First-principles data

## CuPd2Zr (#139)
PBEsol+DMFT results
electronic heat capacity coefficient γ: 3.804 mJ/(mol K²)

## MgS8V4 (001) surface (#216), 4.9 Å thick
PBEsol+DMFT results
electronic heat capacity coefficient γ: 125.05 mJ/(mol K²)

## Pd5VZn (#123)
DFT-r2SCAN results
energy above hull: 87 meV/atom
cohesive energy: 4.08 eV/atom
states at Fermi level: 0.43 per eV per atom
unenhanced Sommerfeld coefficient: 7.14 mJ/(mol K²)
density: 10.07 g/cm³

## Hf5Si4 (#92)
PET-MAD, by thermodynamic integration results
melting point by a universal potential: 2749 K
heat of fusion by a universal potential: 387.0 kJ/mol
change of volume on melting by a universal potential: 6.4 %
lab value: melting point = 2320 °C

## Ag4Pd4Pt (#139), under uniaxial strain of +2% in the [001] direction
PBEsol+DMFT results
electronic heat capacity coefficient γ: 10.215 mJ/(mol K²)

## Ca4Rh3C5 (C2/m)
DFT-r2SCAN results
energy above hull: 38 meV/atom
cohesive energy: 5.51 eV/atom
states at Fermi level: 0.29 per eV per atom
unenhanced Sommerfeld coefficient: 8.2 mJ/(mol K²)
density: 4.33 g/cm³

## B2CaIrO6 (#148)
DFT-r2SCAN results
isochoric heat capacity (50 K): 18 J/(mol K)
isochoric heat capacity (100 K): 58 J/(mol K)
isochoric heat capacity (200 K): 118 J/(mol K)
isochoric heat capacity (298 K): 156 J/(mol K)
isochoric heat capacity (600 K): 212 J/(mol K)
isochoric heat capacity (1000 K): 234 J/(mol K)

## Gd3O6Sc (#148)
DFT-r2SCAN results
isochoric heat capacity (50 K): 32 J/(mol K)
isochoric heat capacity (100 K): 87 J/(mol K)
isochoric heat capacity (200 K): 166 J/(mol K)
isochoric heat capacity (298 K): 203 J/(mol K)
isochoric heat capacity (600 K): 236 J/(mol K)
isochoric heat capacity (1000 K): 244 J/(mol K)